1. Pt3Cu7 (C2/m): MEAM (force field) conventional cell volume 257.9 Å³, number of atoms in the cell 20
2. rhombohedral indium aluminum arsenide In₄AlAs₅ (R3m): r2SCAN+rVV10+SOC cell volume V (hexagonal axes) 809.0 Å³, number of formula units Z 3
3. CuPt-ordered Al₀.₅Ga₀.₅As (R3m): MACE-MPA-0 (machine-learned potential) cell volume (hexagonal axes, 12 atoms) 282.3 Å³
4. tetragonal TaGe₂ (tantalum digermanide) (P4/nmm): rSCAN cell volume (Z = 2) 101.2 Å³
5. tetragonal SnSe (tin selenide) (P4₂/mmc): PBEsol cell volume V (Z = 2) 116.8 Å³, volume per atom 29.19 Å³
6. monoclinic lead cadmium tin selenide Pb₂CdSnSe₄ (P2/m): r2SCAN volume of the conventional unit cell 217.7 Å³, number of atoms in the cell 8
7. ZrSnTe4 (P3m1): rVV10 unit-cell volume 198.2 Å³, number of atoms in the cell 6
8. tetragonal KICl₄ (potassium tetrachloroiodate) (I4/mcm): r2SCAN+rVV10 conventional cell volume 736.3 Å³, number of formula units Z 4
9. orthorhombic CaPdIn₄ intermetallic (Cmcm): r2SCAN cell volume 567.1 Å³, number of atoms in the cell 24
10. rhombohedral ZrMoSiN (R3m): LDA cell volume V (hexagonal axes, Z = 3) 164.5 Å³
11. double perovskite LiBa₂ReO₆: r2SCAN+rVV10 conventional cell volume 527.6 Å³, number of atoms in the cell 40
12. tetragonal BaZnPF (P4/nmm): r2SCAN volume of the conventional unit cell 162.9 Å³, number of atoms in the cell 8
13. A15 niobium-germanium: revTPSS volume of the conventional unit cell (8 atoms) 133.8 Å³
14. orthorhombic silver palladium oxide AgPdO₃ (Cmmm): r2SCAN volume of the conventional unit cell (Z = 4) 235.4 Å³
15. trigonal MoN₂H (P3m1): r2SCAN volume of the unit cell (Z = 1) 39.44 Å³
16. rhombohedral strontium gallium oxide Sr₃Ga₂O₆ (R3c): r2SCAN+U cell volume V (hexagonal axes, 198 atoms) 3178 Å³